DFT results

MgCu2SiSe4 in I-42m / r2SCAN (remark: signs depend on the cell's orientation) / SHG coefficient d14 -16.4 pm/V
Pt2Co20FeMn in Amm2 / BEEF-vdW (remark: doubtful: it includes the strain energy of another functional's geometry) / heat of formation 0.1 eV atom⁻¹
PdBaKH3 in P63/mmc / r2SCAN / volume 19 Å³/atom
Zn2Ag2TeO6 in C2/m, at 300 K / r2SCAN / upper cut-off frequency enclosing 50% of the integrated spectral thermal conductivity κ(ω) for 100 nm grains 72 cm⁻¹ / upper cut-off frequency enclosing 90% of the integrated spectral thermal conductivity κ(ω) for 100 nm grains 187 cm⁻¹
AlMn2MgGe2 in P4mm / r2SCAN / Mn 3d orbital occupancy per atom 5.7 / Mn 3d-band center vs. E_F (occupied states) -3.12 eV / Al 3p orbital occupancy per atom 2.0 / Al 3p-band center vs. E_F (occupied states) -4.81 eV / Ge 4s orbital occupancy per atom 1.5 / Ge 4s-band center vs. E_F (occupied states) -9.21 eV
Rb2HgSnTe4 in I-42m / r2SCAN+rVV10 shifted to the HSE06 gap / refractive index perpendicular to the c axis at 589 nm 3.37 / refractive index at 589 nm for light polarized along c 3.93
Heusler Co2MnSb in Fm-3m / r2SCAN / unscreened Drude ħω_p 5.23 eV / lowest bulk plasmon energy 1.26 eV / energy width of the transparent range above the plasmon 0.12 eV / α_s (opaque sample) 50 % / visible light transmission (VLT) through a 10 nm film 22 % / ⟨ε_2^inter⟩ (800–2500 nm) 1.7
Cr3Pt5 in Cmmm / r2SCAN / electronic density of states N(E_F) with SO coupling 0.85 per eV per atom / SOC-corrected cohesive energy 4.91 eV atom⁻¹
C12H10O4S2 in P-1 / r2SCAN+rVV10 / electron effective mass for density of states calculations 3.7 m_0 / CB effective density of states at 300 K 1.8e+20 cm⁻³ / energy distance from the lowest conduction band to the next 1.14 eV / m_h* 7.2 m_0 / density-of-states mass m_d* for holes 6.6 m_0 / effective density of states at the valence band edge at 300 K 4.2e+20 cm⁻³
TaNb2Mn in I4/mmm / r2SCAN / shortest Ta–Mn distance 2.68 Å / shortest Nb–Mn distance 2.69 Å / closest Nb–Nb contact distance 2.83 Å
Sr2TiMoO6 in C2/m / r2SCAN+U / shortest Ti–O distance 1.95 Å / shortest Mo–O distance 1.99 Å / shortest Sr–O distance 2.61 Å
CdZn2Mg2O5 in Cm / HSE06 / harmonic average of the effective mass of holes over crystal directions 1.293 m_0 / isotropic shear modulus μ (Hill approximation) 41.66 GPa / Hill-averaged Young's modulus 112.7 GPa / highest zone-center phonon frequency of the computed cell 590.8 cm⁻¹ / ΔH_mix relative to Mg2Zn3O5 (Imm2) and Mg2Cd3O5 (Imm2) 5.067 meV/atom / ν_VRH 0.352
bixbyite Y2O3 / HSE06 / heat of formation -3.7 eV atom⁻¹; vs experimental value: formation enthalpy -1905 kJ/mol (C-type)
half-Heusler NiDySb, at 300 K / r2SCAN / upper cut-off frequency enclosing 50% of the integrated spectral thermal conductivity κ(ω) for 100 nm grains 87 cm⁻¹ / upper cut-off frequency enclosing 90% of the integrated spectral thermal conductivity κ(ω) for 100 nm grains 146 cm⁻¹
InVI4 in C2/m / r2SCAN+U+rVV10 / electronic density of states N(E_F) with SO coupling 0.25 per eV per atom
CoFe14Ge in Cmmm / PBEsol / average phonon-limited current spin polarization 68 % / maximum spin polarization of the phonon-limited current over all directions 74 % / unsigned mean current spin polarisation with phonon scattering alone 68 % / phonon contribution to the resistivity at T = 300 K along the best-conducting axis 19.74 micro-ohm cm